DFT results

MgPd3Au3 (space group P6_3/m); r2SCAN; shortest Pd–Au bond length 2.77 Å; shortest Mg–Au bond length 2.78 Å
MnPt9In2 (space group P4/mmm); r2SCAN; shortest Mn–Pt bond length 2.75 Å; shortest Pt–Pt distance 2.75 Å; shortest Pt–In bond length 2.82 Å